r²SCAN predicts that Ni2Ru4Pt3 (C2/m) has an ε′(633 nm) of -31 and an imaginary permittivity ε″ at 633 nm of 42.

G0W0 from HSE06 with spin-orbit coupling gives antiperovskite SnSr3O (#221) a signed inversion gap at the G0W0 level (negative when bands are inverted) of 0.24 eV, an energy margin of the class assignment at the G0W0 level of 0.24 eV and a lasting inversion energy from one-shot GW of 0.24 eV.

r2SCAN+rVV10 predicts that Pm-3m FeCo(110) on top of Pnma Sb2Se3(100) has a shortest interatomic distance across the interface of 2.36 angstrom and an interface dipole potential of 0.240 eV.

r2SCAN+rVV10 predicts that amorphous Si0.43N0.31H0.26 (density 1.986 g/cm³) (remark: a learned potential made the glass; this method failed its lab check; its conductivities tend to be low) has an AF thermal conductivity at 100 K of 0.292 W/mK, an AF thermal conductivity at 150 K of 0.414 W/mK, an AF thermal conductivity at 200 K of 0.499 W/mK, an AF thermal conductivity at 250 K of 0.560 W/mK, an AF thermal conductivity at 400 K of 0.664 W/mK and an AF thermal conductivity at 500 K of 0.700 W/mK.